Computed values

formula & theory & remark & result \\
\hline
F-43m InP(110) on I-42d CdSnAs2(110) & r2SCAN+rVV10 with HSE06 band edges & not checked against measurements & valence offset (film less substrate) -0.53 eV; conduction offset (film less substrate) 0.66 eV \\
cubic Bi4Si3O12(110)/trigonal Hf2N2S(01-11) heterostructure & r2SCAN+rVV10 with HSE06 band edges & - & valence offset (film less substrate) -1.97 eV \\
trigonal BaZnO2(10-10)/rhombohedral NaLuS2(0001) heterostructure & r2SCAN+rVV10 with HSE06 band edges & - & valence offset (film less substrate) -0.62 eV; conduction offset (film less substrate) 0.11 eV \\
Cm B4C(010) on Fm-3m CdO(100) & r2SCAN+rVV10 with HSE06 band edges & - & valence offset (film less substrate) 0.57 eV; conduction offset (film less substrate) 3.48 eV \\
cubic Si(110)/tetragonal CuGaS2(110) heterostructure & r2SCAN+rVV10 with HSE06 band edges & - & valence offset (film less substrate) 0.891 eV; conduction offset (film less substrate) -0.177 eV \\
P41212 SiO2(101) on Pna21 CdP2(100) & r2SCAN+rVV10 with HSE06 band edges & - & valence offset (film less substrate) -3.57 eV; conduction offset (film less substrate) 1.87 eV \\
P-4m2 HgCdTe2(001) [zincblende (100)] on F-43m InSb(100) & r2SCAN+rVV10 & not checked against measurements & valence offset (film less substrate) -0.15 eV; conduction offset (film less substrate) 0.01 eV \\
cubic BeTe(110)/cubic SiGe(110) heterostructure, lattice match 2 & r2SCAN+rVV10 with HSE06 band edges & this method missed its lab check & valence offset (film less substrate) -0.72 eV; conduction offset (film less substrate) 0.65 eV \\
cubic Li2O(111)/orthorhombic LaInO3(110) heterostructure & r2SCAN+rVV10 with HSE06 band edges & - & valence offset (film less substrate) 0.0645 eV; conduction offset (film less substrate) 2.38 eV \\
tetragonal AgAlTe2(110)/tetragonal AgGaTe2(110) heterostructure & r2SCAN+rVV10 with dielectric-dependent hybrid r2SCAN band edges & not checked against measurements & valence offset (film less substrate) -0.35 eV; conduction offset (film less substrate) 0.78 eV \\
Fm-3m CaF2(111) on P42/mnm MnF2(100) & r2SCAN+rVV10 with HSE06 band edges & - & valence offset (film less substrate) -2.97 eV; conduction offset (film less substrate) 1.70 eV \\
F-43m DyNiSb(100) on P63mc BeO(11-20) & r2SCAN+rVV10 with HSE06 band edges & 4f levels left out & valence offset (film less substrate) 5.20 eV; conduction offset (film less substrate) -3.96 eV \\
orthorhombic MoO3(100)/trigonal SrMg2N2(0001) heterostructure & r2SCAN+rVV10 with HSE06 band edges & - & valence offset (film less substrate) -2.06 eV; conduction offset (film less substrate) -1.80 eV \\
F-43m GaAs(111)B on I4/mcm TlSe(100) & r2SCAN+rVV10 with HSE06 band edges & - & valence offset (film less substrate) -0.275 eV; conduction offset (film less substrate) 0.508 eV \\
orthorhombic Ca2SnO4(101)/orthorhombic Ag2GeO3(001) heterostructure & r2SCAN+rVV10 with HSE06 band edges & - & valence offset (film less substrate) -0.99 eV; conduction offset (film less substrate) 2.25 eV \\
tetragonal Ba2SnO4(001)/cubic CsPbF3(100) heterostructure & r2SCAN+rVV10 with HSE06 band edges & - & valence offset (film less substrate) -1.32 eV \\
cubic GaAs(111)B/rhombohedral GaGeTe(0001) heterostructure & r2SCAN+rVV10 with HSE06 band edges & - & valence offset (film less substrate) 0.608 eV; conduction offset (film less substrate) 1.11 eV \\
trigonal SnS2(0001)/rhombohedral Bi2GeTe4(0001) heterostructure & r2SCAN+rVV10 with HSE06 band edges & - & valence offset (film less substrate) -1.93 eV; conduction offset (film less substrate) 0.00999 eV \\
F-43m GaP(111)B on Fm-3m RaF2(111) & r2SCAN+rVV10 with HSE06 band edges & - & valence offset (film less substrate) 2.86 eV; conduction offset (film less substrate) -2.73 eV \\
cubic Gd2O3(110)/tetragonal Ga2AsP(112) [zincblende (110)] heterostructure & r2SCAN+rVV10 with HSE06 band edges & 4f levels left out & valence offset (film less substrate) -3.15 eV; conduction offset (film less substrate) 0.486 eV \\
cubic CsPbCl3(110)/tetragonal CuInSe2(110) heterostructure & r2SCAN+rVV10 with HSE06 band edges & - & valence offset (film less substrate) -0.784 eV; conduction offset (film less substrate) 0.0269 eV \\
F-43m CdTe(110) on I4/m Ba2CaWO6(112) & r2SCAN+rVV10 with HSE06 band edges & - & valence offset (film less substrate) 2.52 eV; conduction offset (film less substrate) -0.434 eV \\
orthorhombic AlInN2(100) [wurtzite (11-20)]/cubic SrF2(110) heterostructure & r2SCAN+rVV10 with HSE06 band edges & - & valence offset (film less substrate) 4.43 eV; conduction offset (film less substrate) -2.13 eV \\
tetragonal CuGaS2(101)/tetragonal CuAlS2(101) heterostructure, lattice match 3 & r2SCAN+rVV10 & this method missed its lab check & valence offset (film less substrate) 0.20 eV; conduction offset (film less substrate) -0.76 eV \\
cubic ZnGa2O4(100)/monoclinic Ga2O3(100) heterostructure & r2SCAN+rVV10 with HSE06 band edges & - & valence offset (film less substrate) -1.67 eV; conduction offset (film less substrate) -1.41 eV \\
orthorhombic BiVO4(010)/orthorhombic LaBO3(101) heterostructure & r2SCAN+rVV10 with HSE06 band edges & - & valence offset (film less substrate) -0.20 eV; conduction offset (film less substrate) -3.38 eV \\
monoclinic Ba2TiO4(010)/cubic HfO2(111) heterostructure & r2SCAN+rVV10 with HSE06 band edges & - & valence offset (film less substrate) 0.73 eV; conduction offset (film less substrate) 1.06 eV \\
rhombohedral RbYS2(10-14)/hexagonal BeO(10-10) heterostructure & r2SCAN+rVV10 with HSE06 band edges & - & valence offset (film less substrate) 2.50 eV; conduction offset (film less substrate) -3.87 eV \\
orthorhombic RuSb2(110)/orthorhombic LaGaO3(100) heterostructure & r2SCAN+rVV10 with HSE06 band edges & - & valence offset (film less substrate) 2.91 eV; conduction offset (film less substrate) -2.07 eV \\
cubic ErNiSb(110)/tetragonal CuInS2(110) heterostructure & r2SCAN+rVV10 with HSE06 band edges & 4f levels left out & valence offset (film less substrate) 0.739 eV; conduction offset (film less substrate) -0.0517 eV \\
tetragonal AlInP2(112) [zincblende (110)]/tetragonal ZnSnAs2(110) heterostructure, lattice match 3 & r2SCAN+rVV10 & not checked against measurements & valence offset (film less substrate) -0.80 eV; conduction offset (film less substrate) 0.73 eV \\
cubic BaTe(100)/orthorhombic Ba2ZnBi2(010) heterostructure & r2SCAN+rVV10 with HSE06 band edges & - & valence offset (film less substrate) -1.85 eV; conduction offset (film less substrate) 0.158 eV \\